Simulation summary

Calculations on monoclinic La2Mo3O12 (lanthanum(III) molybdate) (C2/c) with r²SCAN yield a main component Vzz of the EFG tensor at La of -7.31 ×10²¹ V/m², an asymmetry parameter of the electric field gradient at La of 0.36, an absolute value of eQV_zz/h at the lanthanum nucleus of 36.4 MHz and a position of the highest-frequency peak in the lanthanum NQR spectrum of 7.70 MHz.

With r2SCAN+rVV10, we obtain for Ba2GeSe2S2 (P21/m) a Pugh's ratio B/G of 2.27, a longitudinal elastic wave velocity (vl) of 3.26 km s⁻¹, a S-wave velocity VS of 1.72 km s⁻¹, an average sound speed v_avg of 1.92 km s⁻¹, a Debye temperature of 186 K and a minimum lattice thermal conductivity of 0.40 W/m·K.

With HSE, we obtain for orthorhombic WSe2F2 (Cmcm) a calculated bandgap of 1.41 eV.

With r²SCAN, we obtain for Na2PdCl4 (P4/ncc) a relative change in cell parameter a (%) for a relative volume change of 1% of 0.32 and a percentage change in lattice constant c for a volume change of 1% of 0.37.

With r2SCAN+rVV10, we obtain for triclinic C11H9F3RuS (P-1) a n(Ru 4d) per atom summed over filled states of 6.8, an occupied Ru 4d band centre relative to the VBM of -0.78 eV, a n(C 2p) per atom summed over filled states of 2.7, an occupied C 2p band centre relative to the VBM of -5.13 eV, a n(H 1s) per atom summed over filled states of 0.7 and an occupied H 1s band centre relative to the VBM of -6.66 eV.

Calculations on a (001) slab of monoclinic Cu3GaAl2Se6 (C2) (outermost layer CuAlSe2, subsurface CuGaSe2, CuAlSe2 and CuAlSe2, from the bulk band edges) with HSE yield a surface electron affinity of 3.95 eV.

With r2SCAN+U+rVV10, we obtain for monoclinic BiCoGeO5 (P2_1/c) a calculated density of 7.38 g/cc and an energy above the convex hull of competing phases of 8 meV atom⁻¹.

With r²SCAN, we obtain for Sr3BCNCl2 (Pnma) (at 600 K) a lattice thermal conductivity κL of an individual 100 nm crystallite along the a axis of 0.50 W/m·K, a grain-interior phonon thermal conductivity parallel to b at 100 nm grain size of 1.4 W/m·K and a grain-interior phonon thermal conductivity parallel to c at 100 nm grain size of 0.75 W/m·K.